Calculated properties

PBEsol+DMFT predicts that AuNi₂IO₆ [R3] (using the AgNi₂IO₆ cell parameters) has an electronic heat capacity coefficient γ of 23.86 mJ/(mol K²).
r2SCAN+rVV10 predicts that BaCaPdGa [R3m] has an energy above hull of 93 meV/atom, a cohesive energy of 3.51 eV/atom, a states at Fermi level of 0.78 per eV per atom, an unenhanced Sommerfeld coefficient of 7.40 mJ/(mol K²) and a density of 4.46 g/cm³.
r2SCAN predicts that Ti₃CN₂ [Immm] has an energy above hull of 0.0 meV/atom, a cohesive energy of 6.86 eV/atom, a states at Fermi level of 0.36 per eV per atom, an unenhanced Sommerfeld coefficient of 5.04 mJ/(mol K²) and a density of 5.25 g/cm³.
r2SCAN gives YPtAuZn [R3m] an energy above hull of 71 meV/atom, a cohesive energy of 4.51 eV/atom, a states at Fermi level of 0.46 per eV per atom, an unenhanced Sommerfeld coefficient of 4.36 mJ/(mol K²), a density of 11.65 g/cm³ and a formation energy with spin-orbit coupling of -0.832 eV/atom.
PBEsol+DMFT gives V2FeCo [P4/mmm] (on the lattice of Ti2FeCo) an electronic heat capacity coefficient γ of 59.32 mJ/(mol K²).
r2SCAN+rVV10 predicts that LaY₂Se₃ [P3̄m1] has an energy above hull of 0.0 meV/atom, a cohesive energy of 5.63 eV/atom, a states at Fermi level of 0.53 per eV per atom, an unenhanced Sommerfeld coefficient of 7.44 mJ/(mol K²) and a density of 6.12 g/cm³.
r2SCAN predicts that V₂AlC [R3̄m] has an energy above hull of 95 meV/atom, a cohesive energy of 5.63 eV/atom, a states at Fermi level of 0.88 per eV per atom, an unenhanced Sommerfeld coefficient of 8.24 mJ/(mol K²) and a density of 4.84 g/cm³. Experiment gives V2AlC (MAX phase, P63/mmc) a Sommerfeld coefficient of 9.08 mJ/(mol K²) (low-temperature heat capacity). Experiment gives V2AlC (P63/mmc) a density of 4.81 g/cm³ (polycrystal).
r2SCAN gives B₂AsSb [R3m] a lowest optical phonon at the zone centre (negative if imaginary) of 116.9 cm⁻¹, a mean linear thermal expansion coefficient at 300 K of 4.834 10⁻⁶/K, a thermal expansion coefficient across the c axis at 300 K of 5.124 10⁻⁶/K, a thermal expansion coefficient along the c axis at 300 K of 4.254 10⁻⁶/K, a mean Grüneisen parameter at 300 K of 0.916 and a heat capacity at constant pressure at 300 K of 72.40 J/(mol K).
r2SCAN gives Y₁₀Mg₃Ni [P6₃/mmc] an energy above hull of 19 meV/atom, a cohesive energy of 3.74 eV/atom, a states at Fermi level of 1.03 per eV per atom, an unenhanced Sommerfeld coefficient of 34.0 mJ/(mol K²) and a density of 4.12 g/cm³.
r2SCAN gives TmCu₂Ge₂ [I4/mmm] an energy above hull of 0.0 meV/atom, a states at Fermi level of 0.19 per eV per atom, an unenhanced Sommerfeld coefficient of 2.30 mJ/(mol K²) and a density of 9.00 g/cm³.
r2SCAN predicts that Sr₃Pd₃Ga [C2/m] has an energy above hull of 30 meV/atom, a cohesive energy of 3.58 eV/atom, a states at Fermi level of 0.42 per eV per atom, an unenhanced Sommerfeld coefficient of 7.00 mJ/(mol K²) and a density of 6.04 g/cm³.
r2SCAN predicts that Ag₅AsS₅ [C2/m] has an energy above hull of 96 meV/atom, a cohesive energy of 2.96 eV/atom, a states at Fermi level of 0.38 per eV per atom, an unenhanced Sommerfeld coefficient of 9.8 mJ/(mol K²) and a density of 6.07 g/cm³.